{"compound": "hexagonal cobalt cyanamide (CoCN2)", "space_group": "P63/mmc", "system": "-3% biaxial strain in the (0001) plane", "method": "PBEsol+DMFT", "Sommerfeld coefficient [mJ/(mol K²)]": 4.748}
{"compound": "inverse Heusler AlFeTi2", "system": "double counting: fixed, bands: pbesol, kelvin: 600", "method": "PBEsol+DMFT at 600 K with a fixed double counting", "minimum of the magnetic-ion character at the VBM and at the CBM (DMFT, 0 if gapless or if the gap is set by a wide band) [%]": 0.00, "electronic heat capacity coefficient by DMFT [mJ/(mol K²)]": 28}
{"compound": "Cu9Al4 with Au substituted for 7 of the 36 Cu atoms and Zn for 6 of the 16 Al atoms", "method": "r²SCAN", "relative formation volume ΔVf/V_elements [%]": -2.60, "formation energy (E_form) [eV/atom]": -0.1980, "energy above competing phases [eV/atom]": 0.0098}
{"compound": "Si–B–Al–O glass (19.8 at.% Si, 8.3 at.% B, 7.9 at.% Al and 64 at.% O)", "method": "r2SCAN+rVV10", "remark": "a learned potential made the glass; the cells have voids", "vibrational entropy (300 K) [k_B per atom]": 1.68, "E_ZPE [meV per atom]": 107}
{"compound": "tetragonal AlZnCu2", "space_group": "P4/mmm", "method": "r²SCAN", "E_hull [meV per atom]": 10, "cohesion energy [eV/atom]": 3.39, "density of states at the Fermi level [per eV per atom]": 0.19, "bare linear specific-heat coefficient γb [mJ/(mol K²)]": 1.80, "theoretical density [g/cc]": 7.22}
{"compound": "monoclinic copper(I) aluminate (CuAlO2)", "space_group": "C2/m", "method": "PBEsol", "average linear CTE at room temperature [×10⁻⁶ K⁻¹]": 6.370, "Grüneisen γ(300 K)": 1.121, "isobaric heat capacity Cp at room temperature [J/(mol K)]": 71.40, "entropy at 298.15 K [J/(mol K)]": 65.60, "lab value": "CuAlO2 (R-3m): standard entropy = 67 J/(mol K) (298 K); CuAlO2 (delafossite, R-3m): linear thermal expansion coefficient = 4.1 10⁻⁶/K (along c)"}
{"compound": "A15 vanadium-gallium (V3Ga)", "method": "PBEsol+DMFT", "Sommerfeld coefficient [mJ/(mol K²)]": 31.708, "lab value": "Sommerfeld coefficient = 96 mJ/(mol K²) (A15)"}
{"compound": "Ni4Pt4Cu", "space_group": "I4/mmm", "system": "+3% biaxial strain in the (110) plane", "method": "PBEsol+DMFT", "Sommerfeld coefficient [mJ/(mol K²)]": 83.907}
{"compound": "monoclinic RbLuS2O8", "space_group": "P2/c", "method": "r²SCAN", "vib. entropy (50 K) [J/(mol K)]": 28, "vib. entropy (100 K) [J/(mol K)]": 82, "vib. entropy (200 K) [J/(mol K)]": 174, "vib. entropy (298 K) [J/(mol K)]": 246, "vib. entropy (600 K) [J/(mol K)]": 407, "vib. entropy (1000 K) [J/(mol K)]": 546}
{"compound": "VFe14Ge", "space_group": "Cmmm", "method": "r²SCAN", "E_hull [meV per atom]": 15, "cohesion energy [eV/atom]": 4.67, "density of states at the Fermi level [per eV per atom]": 0.56, "bare linear specific-heat coefficient γb [mJ/(mol K²)]": 21.0, "theoretical density [g/cc]": 7.89}
{"compound": "tetragonal AlInRh2", "space_group": "P4/mmm", "method": "r²SCAN", "E_hull [meV per atom]": 25, "cohesion energy [eV/atom]": 5.03, "density of states at the Fermi level [per eV per atom]": 0.30, "bare linear specific-heat coefficient γb [mJ/(mol K²)]": 2.84, "theoretical density [g/cc]": 9.72}
{"compound": "Si–Mg–O glass (30.8 at.% Si, 3.8 at.% Mg and 65.4 at.% O)", "method": "r2SCAN+rVV10", "remark": "a learned potential made the glass", "vibrational entropy (300 K) [k_B per atom]": 1.72, "E_ZPE [meV per atom]": 102}
{"compound": "trigonal ZrHf3As2P2", "space_group": "P3m1", "method": "r²SCAN", "E_hull [meV per atom]": 0.0, "cohesion energy [eV/atom]": 6.05, "density of states at the Fermi level [per eV per atom]": 0.24, "bare linear specific-heat coefficient γb [mJ/(mol K²)]": 4.56, "theoretical density [g/cc]": 9.21, "formation energy per atom including spin-orbit coupling [eV/atom]": -1.390}
{"compound": "monoclinic gallium bismide (GaBi)", "space_group": "C2/m", "method": "r2SCAN+rVV10", "E_hull [meV per atom]": 122, "cohesion energy [eV/atom]": 2.67, "density of states at the Fermi level [per eV per atom]": 0.40, "bare linear specific-heat coefficient γb [mJ/(mol K²)]": 1.86, "theoretical density [g/cc]": 8.78, "formation energy per atom including spin-orbit coupling [eV/atom]": 0.129}
{"compound": "tetragonal NiCo2", "space_group": "I41/amd", "system": "(001) facet, 10.3 Å film", "method": "PBEsol+DMFT", "Sommerfeld coefficient [mJ/(mol K²)]": 75.39}
{"compound": "orthorhombic Pd8Mg2As", "space_group": "Immm", "method": "r²SCAN", "E_hull [meV per atom]": 57, "cohesion energy [eV/atom]": 4.00, "density of states at the Fermi level [per eV per atom]": 0.32, "bare linear specific-heat coefficient γb [mJ/(mol K²)]": 8.2, "theoretical density [g/cc]": 9.42}
{"compound": "tetragonal ScSmSi", "space_group": "I4/mmm", "method": "r²SCAN", "molar heat capacity at constant volume at 50 K [J/(mol K)]": 21.0, "molar heat capacity at constant volume at 100 K [J/(mol K)]": 46.8, "molar heat capacity at constant volume at 200 K [J/(mol K)]": 65.4, "molar heat capacity at constant volume at 298 K [J/(mol K)]": 70.2, "molar heat capacity at constant volume at 600 K [J/(mol K)]": 73.5, "molar heat capacity at constant volume at 1000 K [J/(mol K)]": 74.4}
{"compound": "Fe2In3", "space_group": "P-3m1", "system": "+1% biaxial strain in the (0001) plane", "method": "PBEsol+DMFT", "Sommerfeld coefficient [mJ/(mol K²)]": 140.80}
{"compound": "tetragonal AgRhHf4", "space_group": "P4/mmm", "method": "r²SCAN", "E_hull [meV per atom]": 0.0, "cohesion energy [eV/atom]": 6.00, "density of states at the Fermi level [per eV per atom]": 0.51, "bare linear specific-heat coefficient γb [mJ/(mol K²)]": 7.14, "theoretical density [g/cc]": 13.07, "formation energy per atom including spin-orbit coupling [eV/atom]": -0.378}
{"compound": "HfRuFeGa", "space_group": "F-43m", "system": "(110) surface, 4.3 Å film", "method": "PBEsol+DMFT", "Sommerfeld coefficient [mJ/(mol K²)]": 31.764}
{"compound": "fcc plutonium (Pu)", "method": "r²SCAN", "E_hull [meV per atom]": 25, "cohesion energy [eV/atom]": 3.24, "density of states at the Fermi level [per eV per atom]": 2.32, "bare linear specific-heat coefficient γb [mJ/(mol K²)]": 5.46, "theoretical density [g/cc]": 17.02, "formation energy per atom including spin-orbit coupling [eV/atom]": -0.003, "lab value": "Sommerfeld coefficient = 53 mJ/(mol K²) (δ, extrapolated to pure Pu from Al-stabilized delta alloys), density = 15.92 g/cm³ (δ, high-temperature phase); Pu (P21/m): cohesive energy = 3.63 eV per atom (sublimation enthalpy)"}
{"compound": "PdPt2Ag4", "space_group": "R-3m", "method": "r²SCAN", "E_hull [meV per atom]": 89, "cohesion energy [eV/atom]": 3.84, "density of states at the Fermi level [per eV per atom]": 0.40, "bare linear specific-heat coefficient γb [mJ/(mol K²)]": 6.58, "theoretical density [g/cc]": 13.29, "formation energy per atom including spin-orbit coupling [eV/atom]": 0.018}
{"compound": "monoclinic SnCaS2", "space_group": "P21/m", "method": "r2SCAN+rVV10", "vib. entropy (50 K) [J/(mol K)]": 16.4, "vib. entropy (100 K) [J/(mol K)]": 47.6, "vib. entropy (200 K) [J/(mol K)]": 100.8, "vib. entropy (298 K) [J/(mol K)]": 136.8, "vib. entropy (600 K) [J/(mol K)]": 204.4, "vib. entropy (1000 K) [J/(mol K)]": 254.8}
{"compound": "rhombohedral RuMg3O6", "space_group": "R-3", "method": "r²SCAN", "vib. entropy (50 K) [J/(mol K)]": 6, "vib. entropy (100 K) [J/(mol K)]": 31, "vib. entropy (200 K) [J/(mol K)]": 103, "vib. entropy (298 K) [J/(mol K)]": 171, "vib. entropy (600 K) [J/(mol K)]": 320, "vib. entropy (1000 K) [J/(mol K)]": 441}
{"compound": "trigonal Al2Cd", "space_group": "P-3m1", "method": "r2SCAN, harmonic, at constant volume", "lattice specific heat at 298 K in the harmonic approximation (r2SCAN) [J/(mol K)]": 70.5}
{"compound": "tetragonal PtNi2Si", "space_group": "P4/mmm", "method": "r²SCAN", "E_hull [meV per atom]": 64, "cohesion energy [eV/atom]": 5.36, "density of states at the Fermi level [per eV per atom]": 0.37, "bare linear specific-heat coefficient γb [mJ/(mol K²)]": 3.48, "theoretical density [g/cc]": 11.93, "formation energy per atom including spin-orbit coupling [eV/atom]": -0.439}
{"compound": "cubic Pt3Co", "space_group": "Pm-3m", "system": "-0.5% uniaxial strain along [001]", "method": "PBEsol+DMFT", "Sommerfeld coefficient [mJ/(mol K²)]": 74.80}
{"compound": "tetragonal MoW2Ta3", "space_group": "P4/mmm", "method": "r²SCAN", "E_hull [meV per atom]": 9, "cohesion energy [eV/atom]": 7.71, "density of states at the Fermi level [per eV per atom]": 0.72, "bare linear specific-heat coefficient γb [mJ/(mol K²)]": 10.14, "theoretical density [g/cc]": 16.64, "formation energy per atom including spin-orbit coupling [eV/atom]": -0.135}
{"compound": "monoclinic AlCoSi", "space_group": "P21/m", "method": "r²SCAN", "E_hull [meV per atom]": 67, "cohesion energy [eV/atom]": 4.69, "density of states at the Fermi level [per eV per atom]": 0.49, "bare linear specific-heat coefficient γb [mJ/(mol K²)]": 3.48, "theoretical density [g/cc]": 4.71}
{"compound": "monoclinic PtMnTe4", "space_group": "C2/m", "method": "r2SCAN+rVV10", "E_hull [meV per atom]": 25, "cohesion energy [eV/atom]": 3.66, "density of states at the Fermi level [per eV per atom]": 0.32, "bare linear specific-heat coefficient γb [mJ/(mol K²)]": 4.44, "theoretical density [g/cc]": 8.18, "formation energy per atom including spin-orbit coupling [eV/atom]": -0.381}
{"compound": "monoclinic Co2TiSe3", "space_group": "P21/m", "method": "PBEsol+DMFT", "Sommerfeld coefficient [mJ/(mol K²)]": 60.96}
{"compound": "Cu5Sn4 with Pd substituted for 2 of the 15 Cu atoms and Zn for 2 of the 12 Sn atoms", "method": "r²SCAN", "relative formation volume ΔVf/V_elements [%]": -5.00, "formation energy (E_form) [eV/atom]": -0.1145, "energy above competing phases [eV/atom]": 0.0177}